Computed values

When BaSrCaFeO6 (F-43m) is calculated with r2SCAN+U, the quadrupole coupling size (O) is 3.84 MHz and the highest NQR line (O) is 1.13 MHz.
We ran r2SCAN+rVV10 on the (010) surface of Ba2Al2S5 (C2/c) (ending in S over 2 S) and found that its filled surface states above valence top is 0.45 eV and its tensile surface stress averaged over directions is 0.1 N/m.
When Ba4InPu3O12 (P-1) is calculated with r2SCAN+U, the electrons per atom (filled shells, Ba 5p) is 5.9, the band centre from the valence band top (filled shells, Ba 5p) is -11.94 eV, the electrons per atom (filled shells, In 5s) is 0.6, the band centre from the valence band top (filled shells, In 5s) is -5.44 eV, the electrons per atom (filled shells, In 5p) is 0.8 and the band centre from the valence band top (filled shells, In 5p) is -3.61 eV.
We ran DFT (r2SCAN) on Y2SiAs (Cmcm) and found that its elastic constant (C11) is 163 GPa, its elastic constant (C12) is 43.7 GPa, its elastic constant (C13) is 65.5 GPa, its elastic constant (C22) is 157 GPa, its elastic constant (C23) is 27.8 GPa and its elastic constant (C33) is 162 GPa.
When the (100) surface of Ba4Sb2Te (I-42d) is calculated with RPBE (remark: on (100), next to Ba and Sb), the barrier to splitting gaseous N2 in RPBE is 3.45 eV, the barrier to splitting adsorbed N2 in RPBE is 3.55 eV, the transition-state energy for splitting N2 in RPBE is 3.45 eV and the energy of N2's fragments side by side in RPBE is 1.94 eV.
We ran DFT (r2SCAN) on Sr3ScRhO6 (R-3c) and found that its elastic constant (C11) is 209 GPa, its elastic constant (C12) is 80.8 GPa, its elastic constant (C13) is 66.7 GPa, its elastic constant (C33) is 277 GPa, its elastic constant (C44) is 66.4 GPa and its elastic constant (C14) is 10.6 GPa.
When Al(Ge) in a sheet of SnGeTe3 (1 in every 6 substituted) is calculated with SevenNet-l3i5 (machine-learned potential), the substitution energy is -0.57 eV.
We ran r2SCAN with HSE06 band edges on Ni(Ga) in AgCd2GaS4 (I-42m) (remark: further charges may be stable) and found that its zero phonon line (hole capture at charge -1) is 1.13 eV, its relaxation energy (hole capture at charge -1) is 0.24 eV, its mean phonon energy (hole capture at charge -1) is 26 meV, its lower bound on the Huang Rhys factor (hole capture at charge -1) is 9.5, its classical barrier to nonradiative capture (hole capture at charge -1) is 0.81 eV and its emission peak if radiative (hole capture at charge -1) is 0.89 eV.
When BaMn(PO4)F2 (P21/c) is calculated with r2SCAN+U, the vibrational free energy (50 K) is 73 meV/atom, the vibrational free energy (100 K) is 71 meV/atom, the vibrational free energy (200 K) is 61 meV/atom, the vibrational free energy (298 K) is 43 meV/atom, the vibrational free energy (600 K) is -47 meV/atom and the vibrational free energy (1000 K) is -220 meV/atom.
We ran DFT (r2SCAN) on FeTh2Se5 (C2/c) and found that its elastic constant (C44) is 37.3 GPa, its elastic constant (C55) is 42.9 GPa, its elastic constant (C66) is 28.5 GPa, its elastic constant (C15) is 3.3 GPa, its elastic constant (C25) is 0.1 GPa and its elastic constant (C35) is -1.3 GPa.
We ran hybrid DFT (HSE06) on the (100) surface of RbMnO2 (P-1) (ending in Rb over Rb and Rb, from the bulk band edges) and found that its surface ionization energy is 3.09 eV.
We ran DFT (r2SCAN) on Sc2FeGe2 (Pbam) and found that its electrons per atom (filled shells, Ge 4p) is 3.2 and its band centre from the Fermi level (filled shells, Ge 4p) is -3.16 eV.
We ran hybrid DFT (HSE06) on Rb2LiPS4 (Fddd) and found that its computed band gap is 3.98 eV.
When MnAl4 (Im-3m) (in the MnGa4 lattice) is calculated with TPSS, the density of states within about 0.4 eV of the Fermi level is 0.458 states/eV per atom and the largest spin moment on one atom is 1.048 μB.
We ran DFT-PBEsol on MgAl2SnO6 (R3) and found that its elastic constant C33 is 317.2 GPa, its elastic constant C44 is 103.6 GPa, its highest zone-centre vibration of the computed cell is 689.9 cm⁻¹, its Poisson's ratio (Hill average) is 0.260, its longitudinal speed of sound in a polycrystal is 8.299 km/s and its transverse speed of sound in a polycrystal is 4.727 km/s.
We ran r2SCAN+rVV10 on the (0001) surface of Ta8Ru (R-3) and found that its surface energy is 3.20 J/m2.
We ran DFT-PBEsol on ordered Cd0.5Hg0.5SnSe2 (P2/m) and found that its formation energy is -0.36 eV/atom.
When Y12Fe6In (Im-3) is calculated with DFT (r2SCAN), the plasma frequency is 1.65 eV, the rms Fermi velocity is 1.79 ×10⁵ m/s, the resistivity times mean free path is 34.0 ×10⁻¹⁶ Ω m² and the spin polarisation of current is -1 %.
We ran r2SCAN+rVV10 on C28H32MnN10O8 (P-1) and found that its energy above hull is 287 meV/atom, its cohesive energy is 4.80 eV/atom and its density is 1.55 g/cm³.
When CdSiS3 (R-3) is calculated with vdW-DF-C09, the bulk modulus is 85 GPa.
We ran r2SCAN+rVV10 on Ba5Sn2P6 (Pbam) and found that its elastic constant (C44) is 19.6 GPa, its elastic constant (C55) is 17.1 GPa and its elastic constant (C66) is 32.4 GPa.
When ordered HfTa0.5Nb0.5C2 (P2/m) is calculated with DFT (r2SCAN), the elastic constant (C46) is 27.3 GPa.
When RuV2O6 (P42/mnm) is calculated with r2SCAN+U, the computed band gap is 0.19 eV.
We ran r2SCAN+rVV10 with HSE06 band edges on the Bi2O3(010) (P21/c)/AlN(11-20) (P63mc) interface and found that its valence offset (film less substrate) is 0.40 eV.
We ran DFT (r2SCAN) on CaSc3Zr2N6 (C2/m) and found that its permittivity at 633 nm (ε1) is 5.1 and its permittivity at 633 nm (ε2) is 0.56.
We ran hybrid DFT (HSE06) on the (001) surface of AgMg2AlS4 (I-42m) (ending in half a plane of Mg over 2 S, from the bulk band edges) and found that its surface ionization energy is 7.77 eV.
When Cr5N6 (P63/mcm) is calculated with DFT (r2SCAN), the density is 5.96 g/cm³.
We ran DFT (r2SCAN) on YCu2Zn2 (P4/nmm) and found that its absorption of a small sphere in water (400 to 700 nm) is 32 μm²/μm³ and its absorption of a small sphere in water (700 to 1350 nm) is 2.2 μm²/μm³.
We ran a photodiode's simulation (drift-diffusion from r2SCAN and HSE06, with an input set by hand) on AgCuHgSiS4 (I-4) (wavelength: 850, thickness: 800, diameter: 10, bias: 2.8, gap: HSE06, bands: hse06, shift: -0.42) (remark: with an input set by hand) and found that its photodiode bandwidth is 12.32 GHz, its quantum efficiency at 850 nm is 95 %, its bandwidth-efficiency product is 11.73 GHz and its saturation current density is 3936.7 A/cm².
We ran r2SCAN shifted to the HSE06 gap on Cs3K2TlF6 (C2/m) and found that its onset of direct absorption at 1 per μm is 5.60 eV, its computed onset above band gap is 0.29 eV, its onset of direct absorption at 10 per μm is 5.66 eV, its direct absorption at 589 nm is 0.00 per μm and its efficiency of an ideal solar cell 0.5 μm thick by direct absorption is 0.0 %.
When DyNiBi (F-43m) is calculated with DFT (r2SCAN) (remark: 4f levels left out), the energy above hull is 0.0 meV/atom, the density is 10.76 g/cm³ and the formation energy with spin-orbit coupling is -0.743 eV/atom.
We ran r2SCAN+rVV10 on C19H16AuClN2 (Cc) and found that its formation energy is -0.01 eV/atom.